DFT results

BeSiSb2 [I-42d]
functional: r2SCAN+SOC
remark: The undoped crystal's own electrons and holes change the coefficient by 10 μV/K or more up to 10¹⁸ per cm³ at 600 K and up to 10¹⁹ at 900 K, and the second set's often at heavier doping and lower temperature too. Those values hang on the gap, and on giving electrons and holes the same relaxation time. r2SCAN usually makes a gap too narrow. HSE06 gives these bands a gap of 0.73 eV
intrinsic thermopower at 300 K: 148 μV K⁻¹
intrinsic thermopower at 600 K: 86 μV K⁻¹
intrinsic thermopower at 900 K: 61 μV K⁻¹

BaSr2As4 [Fdd2]
functional: r2SCAN+SOC
remark: The undoped crystal's own electrons and holes change the coefficient by 10 μV/K or more up to 10¹⁸ per cm³ at 600 K and up to 10¹⁹ at 900 K, and the second set's often at heavier doping and lower temperature too. Those values, of which some even have their sign reversed, hang on the gap, and on giving electrons and holes the same relaxation time. r2SCAN usually makes a gap too narrow. HSE06 gives these bands a gap of 1.11 eV
intrinsic thermopower at 600 K: -444 μV K⁻¹
intrinsic thermopower at 900 K: -336 μV K⁻¹

trigonal AgNbTeO6 [P-31c]
functional: r2SCAN+SOC
remark: The undoped crystal's own electrons and holes change the coefficient by 10 μV/K or more up to 10¹⁸ per cm³ at 600 K and up to 10¹⁹ at 900 K, and the second set's often at heavier doping and lower temperature too. Those values, of which some even have their sign reversed, hang on the gap, and on giving electrons and holes the same relaxation time. r2SCAN usually makes a gap too narrow. HSE06 gives these bands a gap of 1.99 eV
intrinsic thermopower at 600 K: -495 μV K⁻¹
intrinsic thermopower at 900 K: -385 μV K⁻¹

triclinic AuSeO3 [P-1]
functional: r2SCAN+SOC
remark: The undoped crystal's own electrons and holes change the coefficient by 10 μV/K or more up to 10¹⁸ per cm³ at 900 K, and the second set's often at heavier doping and lower temperature too. Those values hang on the gap, and on giving electrons and holes the same relaxation time. r2SCAN usually makes a gap too narrow. HSE06 gives these bands a gap of 2.17 eV
intrinsic thermopower along the most conductive direction at 600 K: -219 μV K⁻¹
intrinsic thermopower along the most conductive direction at 900 K: -124 μV K⁻¹
intrinsic Seebeck coefficient along the second most conductive axis at 600 K: -3 μV K⁻¹
intrinsic Seebeck coefficient along the second most conductive axis at 900 K: -3 μV K⁻¹
Seebeck coefficient S of the undoped material at 600 K along the principal axis of lowest conductivity: 61 μV K⁻¹
Seebeck coefficient S of the undoped material at 900 K along the principal axis of lowest conductivity: 50 μV K⁻¹

trigonal Ba3Mg2Cu2Sb4 [P-3m1]
functional: HSE06+SOC
undoped thermopower at 300 K with ∇T along a: 520 μV K⁻¹
undoped thermopower at 600 K with ∇T along a: 202 μV K⁻¹
undoped thermopower at 900 K with ∇T along a: 104 μV K⁻¹
intrinsic Seebeck coefficient along the c axis at 600 K: -63 μV K⁻¹
intrinsic Seebeck coefficient along the c axis at 900 K: -85 μV K⁻¹

Ag2AuAsS4 [I-4]
functional: HSE06+SOC
intrinsic thermopower at 600 K: -505 μV K⁻¹
intrinsic thermopower at 900 K: -332 μV K⁻¹

monoclinic C7H2Ag2O6 [C2/c]
functional: r2SCAN+SOC
intrinsic thermopower at 900 K: 433 μV K⁻¹

tetragonal AgZn2GaO4 [I-42m]
functional: r2SCAN+SOC
remark: The undoped crystal's own electrons and holes change the coefficient by 10 μV/K or more up to 10¹⁹ per cm³ at 600 K and up to 10²⁰ at 900 K, and the second set's often at heavier doping and lower temperature too. Those values, of which some even have their sign reversed, hang on the gap, and on giving electrons and holes the same relaxation time. r2SCAN usually makes a gap too narrow. HSE06 gives these bands a gap of 1.60 eV
intrinsic thermopower at 300 K: -605 μV K⁻¹
intrinsic thermopower at 600 K: -292 μV K⁻¹
intrinsic thermopower at 900 K: -202 μV K⁻¹

orthorhombic La3SbN2 [Pmmn]
functional: HSE06+SOC
intrinsic thermopower at 300 K: -36 μV K⁻¹
intrinsic thermopower at 600 K: 12 μV K⁻¹
intrinsic thermopower at 900 K: 27 μV K⁻¹

monoclinic Ge2TeS [P21/m]
functional: HSE06+SOC
intrinsic thermopower at 600 K: 224 μV K⁻¹
intrinsic thermopower at 900 K: 162 μV K⁻¹

monoclinic KC3O4N3 [C2/m]
functional: HSE06+SOC
intrinsic thermopower along the most conductive direction at 900 K: -182 μV K⁻¹
intrinsic Seebeck coefficient along the second most conductive axis at 900 K: 658 μV K⁻¹
Seebeck coefficient S of the undoped material at 900 K along the principal axis of lowest conductivity: 100 μV K⁻¹

Ca3SnH2 [Cmcm]
functional: r2SCAN+SOC
remark: The undoped crystal's own electrons and holes change the coefficient by 10 μV/K or more up to 10¹⁹ per cm³ at 600 K and up to 10²⁰ at 900 K, and the second set's often at heavier doping and lower temperature too. Those values, of which some even have their sign reversed, hang on the gap, and on giving electrons and holes the same relaxation time. r2SCAN usually makes a gap too narrow. HSE06 gives these bands a gap of 0.51 eV
intrinsic Seebeck coefficient along the c axis at 300 K: -631 μV K⁻¹
intrinsic Seebeck coefficient along the c axis at 600 K: -365 μV K⁻¹
intrinsic Seebeck coefficient along the c axis at 900 K: -264 μV K⁻¹

monoclinic RhSbS4 [C2/m]
functional: r2SCAN+SOC
remark: The undoped crystal's own electrons and holes change the coefficient by 10 μV/K or more up to 10¹⁸ per cm³ at 900 K, and the second set's often at heavier doping and lower temperature too. Those values hang on the gap, and on giving electrons and holes the same relaxation time. r2SCAN usually makes a gap too narrow. HSE06 gives these bands a gap of 1.69 eV
intrinsic thermopower at 600 K: 371 μV K⁻¹
intrinsic thermopower at 900 K: 244 μV K⁻¹

monoclinic NiHf2S4 [Cm]
functional: r2SCAN+SOC
remark: The undoped crystal's own electrons and holes change the coefficient by 10 μV/K or more up to 10¹⁸ per cm³ at 300 K, up to 10¹⁹ at 600 K and up to 10²⁰ at 900 K, and the second set's often at heavier doping and lower temperature too. Those values, of which some even have their sign reversed, hang on the gap, and on giving electrons and holes the same relaxation time. r2SCAN usually makes a gap too narrow. HSE06 gives these bands a gap of 0.88 eV
intrinsic thermopower along the most conductive direction at 300 K: 33 μV K⁻¹
intrinsic thermopower along the most conductive direction at 600 K: -45 μV K⁻¹
intrinsic thermopower along the most conductive direction at 900 K: -88 μV K⁻¹
intrinsic Seebeck coefficient along the second most conductive axis at 300 K: 132 μV K⁻¹
intrinsic Seebeck coefficient along the second most conductive axis at 600 K: 7 μV K⁻¹
intrinsic Seebeck coefficient along the second most conductive axis at 900 K: -29 μV K⁻¹

orthorhombic BaSr3Ge2 [Pmc21]
functional: HSE06+SOC
undoped thermopower at 300 K with ∇T along a: -62 μV K⁻¹
undoped thermopower at 600 K with ∇T along a: -134 μV K⁻¹
undoped thermopower at 900 K with ∇T along a: -179 μV K⁻¹
Seebeck coefficient Sb of the undoped material at 300 K: -611 μV K⁻¹
Seebeck coefficient Sb of the undoped material at 600 K: -397 μV K⁻¹
Seebeck coefficient Sb of the undoped material at 900 K: -304 μV K⁻¹

monoclinic Cu2CdGeTe2S2 [C2]
functional: r2SCAN+SOC
remark: The undoped crystal's own electrons and holes change the coefficient by 10 μV/K or more up to 10¹⁸ per cm³ at 600 K and up to 10¹⁹ at 900 K, and the second set's often at heavier doping and lower temperature too. Those values, of which some even have their sign reversed, hang on the gap, and on giving electrons and holes the same relaxation time. r2SCAN usually makes a gap too narrow. HSE06 gives these bands a gap of 0.97 eV
intrinsic thermopower along the most conductive direction at 300 K: -266 μV K⁻¹
intrinsic thermopower along the most conductive direction at 600 K: -191 μV K⁻¹
intrinsic thermopower along the most conductive direction at 900 K: -152 μV K⁻¹
intrinsic Seebeck coefficient along the second most conductive axis at 300 K: -434 μV K⁻¹
intrinsic Seebeck coefficient along the second most conductive axis at 600 K: -214 μV K⁻¹
intrinsic Seebeck coefficient along the second most conductive axis at 900 K: -137 μV K⁻¹